First-principles data

Task: estimate the ensemble Monte Carlo (on r2SCAN's valleys corrected by HSE06) result for chalcopyrite BeGeAs2 (bands: hse06, direction: fastest, kelvin: 300, field: 100, length: 50).
Answer: electron mobility along the field by Monte Carlo 680 cm²/(V s)